Within r²SCAN, LaBiCu2O2Te2 (space group P4mm) (remark: has imaginary modes; may be too low, without LO-TO splitting) is found to have a phonon cutoff frequency of 500 1/cm.